Compound	Space group	Functional	Result
RhAs	Pnma	DFT (PBEsol)	net moment m per formula unit 0.00 Bohr magnetons
Hf4CN	I41md	r2SCAN+rVV10	total spin moment 0.00 μB/formula unit